First-principles data

[r2SCAN] PdCuTe2 (space group C2/m): reflectance at a wavelength of 450 nm = 40 %, reflectance at a wavelength of 550 nm = 57 %, reflectance at a wavelength of 633 nm = 63 %, reflectance at a wavelength of 650 nm = 63 %
[r2SCAN] Ag6SeF5 (space group C2/m): reflectance at a wavelength of 450 nm = 15 %, reflectance at a wavelength of 550 nm = 16 %, reflectance at a wavelength of 633 nm = 16 %, reflectance at a wavelength of 650 nm = 16 %